1. sodium actinium technetium oxide (NaAcTc₂O₈) (space group #82): DFT-r2SCAN net magnetisation per formula unit 0.00 Bohr magnetons
2. Ag3Cr3SeS2Te3 (space group Cm): DFT-PBEsol (remark: another spin order may be lower) net magnetisation per formula unit 9.08 Bohr magnetons
3. AcZrNbO6 (space group Pna21): PBE0 net magnetisation per formula unit 0.00 Bohr magnetons
4. zinc-blende HgS: DFT-HSE06 net magnetisation per formula unit 0.00 Bohr magnetons
5. titanium fluoride (TiF₄) (space group #139): r²SCAN+rVV10 net magnetisation per formula unit 0.00 Bohr magnetons
6. strontium rhodium niobium oxide (Sr₂RhNbO₆) (space group #148): DFT-r2SCAN net magnetisation per formula unit 0.00 Bohr magnetons
7. Mn-Rh-Pt-Al compound MnRhPtAl (space group #216): DFT (LDA) (remark: another spin order may be lower) net magnetisation per formula unit 4.40 Bohr magnetons
8. ternary skutterudite Ge₃Ir₂S₃ (space group #148): DFT-r2SCAN net magnetisation per formula unit 0.00 Bohr magnetons
9. NaW₂CN₂ (space group #194): DFT-PBE net magnetisation per formula unit 0.00 Bohr magnetons
10. calcium iron silicide (CaFe₂Si₂) (space group #139): SCAN+rVV10 (remark: other calculations of this phase find no net moment) net magnetisation per formula unit 3.91 Bohr magnetons
11. Hg₂In₃₀O₄₆(O₂) (space group #1): DFT-r2SCAN net magnetisation per formula unit 0.00 Bohr magnetons
12. SI2 (space group P42nm): DFT-r2SCAN net magnetisation per formula unit 0.00 Bohr magnetons
13. Co-Ag compound CoAg (space group #123): DFT-PBEsol (remark: another spin order may be lower) net magnetisation per formula unit 1.74 Bohr magnetons
14. K2Nb2Si3O12 (space group P-6): DFT-r2SCAN net magnetisation per formula unit 0.00 Bohr magnetons
15. lanthanum nickel boride (LaNi₄B₄) (space group #86): DFT-PBE net magnetisation per formula unit 0.00 Bohr magnetons
16. Cu₄GeO₆ (space group #21): r²SCAN+U+rVV10 net magnetisation per formula unit 0.00 Bohr magnetons
17. Rb2CuInBr6 (space group Fm-3m): r²SCAN+rVV10 net magnetisation per formula unit 0.00 Bohr magnetons
18. cesium gold arsenide (Cs₂AuAs) (space group #63): DFT-r2SCAN net magnetisation per formula unit 0.00 Bohr magnetons
19. gamma′-Cu₃Al: revTPSS net magnetisation per formula unit 0.00 Bohr magnetons
20. Mn-Rh-In compound MnRh₃In₂ (space group #164): DFT-r2SCAN net magnetisation per formula unit 4.75 Bohr magnetons
21. K-Tl-Bi compound KTlBi (space group #12): DFT-r2SCAN net magnetisation per formula unit 0.00 Bohr magnetons
22. β-Li₃VO₄: r²SCAN+rVV10 net magnetisation per formula unit 0.00 Bohr magnetons
23. titanium ruthenium silicide (Ti₂RuSi) (space group #157): DFT-r2SCAN (remark: the magnetic order is undecided) net magnetisation per formula unit 0.01 Bohr magnetons
24. cobalt rhodium fluoride (CoRhF₆) (space group #148): DFT-r2SCAN net magnetisation per formula unit 4.0 Bohr magnetons